Calculated properties

1. LiO2Rb5Se (P4/mmm): r²SCAN+rVV10 shifted to the HSE06 gap computed onset above band gap 0.34 eV, onset of direct absorption at 10 per μm 3.39 eV, direct absorption at 589 nm 0.00 per μm, efficiency of an ideal solar cell 0.5 μm thick by direct absorption 11.9 %